First-principles data

r²SCAN run on As1 Mn4 P2 Si1 [Pmm2] finished: unit cell volume (8 atoms) = 118.7 Å³
EAM (force field) run on TiCuPtAl [F-43m] finished: unit cell volume = 241.4 Å³, number of formula units Z = 4, volume per atom = 15.09 Å³
rev-vdW-DF2 run on Mn1 Ni1 Se4 [C2/m] finished: cell volume = 227.4 Å³, number of atoms in the cell = 12
GGA-PBE run on Bi1 Co4 In1 [P6̄m2] finished: conventional cell volume = 88.67 Å³, number of atoms in the cell = 6
MACE-MPA-0 (machine-learned potential) run on Cd1 S1 Se2 Zn2 [Cm] finished: volume of the unit cell (Z = 2) = 292.8 Å³, volume per atom = 24.40 Å³
rev-vdW-DF2 run on Al1 C1 Y1 [Cmcm] finished: unit cell volume (12 atoms) = 194.5 Å³, volume per atom = 16.21 Å³
OFR2 run on rocksalt strontium monosulfide finished: volume of the conventional unit cell (8 atoms) = 214.1 Å³
GGA-PBE run on B2 Fe1 Pd1 [Amm2] finished: volume of the unit cell (Z = 2) = 74.85 Å³, volume per atom = 9.356 Å³